DFT results

Within r²SCAN+rVV10, Sb-121 Moessbauer spectrometry of SnY₆Sb₂ (#189) is found to have a chemical isomer shift of antimony with respect to InSb of 1.84 mm/s, an eQV_zz(Sb) of -0.71 mm/s, a principal EFG component V_zz at the Sb site of 1.62 ×10²¹ V/m² and a Sb-site field-gradient asymmetry parameter of 0.75.
The 121Sb Mössbauer spectrum of In3AlSb4 (P-43m) was studied in r²SCAN+rVV10, where its chemical isomer shift of antimony with respect to InSb equals 0.74 mm/s, its eQV_zz(Sb) equals 1.12 mm/s, its principal EFG component V_zz at the Sb site equals -2.56 ×10²¹ V/m² and its Sb-site field-gradient asymmetry parameter equals 0.00.